Computed values

Na$_{2}$RbPO$_{4}$ (I$\bar{4}$2m) | r²SCAN | voltage for the loosest Na atom 4.41 V | volume that the loosest Na atom takes up -7.5 Å³ | binding energy of the loosest Na atom 4.41 eV | change of the cell's net moment with one Na atom removed 1 μB | voltage at which the first Na leaves 4.41 V